First-principles data

When K2LiRuH6 (space group P-3m1) is calculated with r²SCAN, the mean energy to give off all its H2 is 1.26 eV per molecule and the mass that it can give off as H2 is 3.15 %.